DFT results

* FeSi2P3 in Imm2: DFT-PBEsol magnetic moment 0.00 μB per formula unit
* PbIn2PuO8 in Cmmm: DFT-r2SCAN magnetic moment 0.00 μB per formula unit